First-principles data

Nb<sub>8</sub>V<sub>2</sub>W (C2/m) by r2SCAN meta-GGA => average Bader volume of Nb 17.4 Å^3, average Bader volume of V 14.0 Å^3, average Bader volume of W 21.0 Å^3
Gd<sub>2</sub>Mg<sub>2</sub>O<sub>5</sub> (P-1) by r2SCAN meta-GGA => density 6.31 g cm⁻³, E<sub>hull</sub> (compound itself excluded from the hull) 111 meV per atom, energy of cohesion 6.13 eV/atom
V<sub>5</sub>Ru<sub>6</sub>As (Immm) by r2SCAN meta-GGA => maximum sphere-projected spin moment 0.97 μ_B
Ca2CuZn3Ga4 (P-4m2) by r2SCAN meta-GGA => ε<sub>2</sub>^inter(3 eV) 13, ε<sub>2</sub>^inter(5 eV) 5.7